DFT results

HfNbIr6 [P4/mmm] / r2SCAN meta-GGA (remark: metallic, and in good metals electrons carry most of the heat) / bulk/shear modulus ratio 1.61 / longitudinal sound velocity v_L 5.46 km s⁻¹ / transverse sound velocity 3.18 km s⁻¹ / average sound velocity 3.53 km s⁻¹ / Debye characteristic temperature 426 K / minimum lattice thermal conductivity κ_min 1.1 W/mK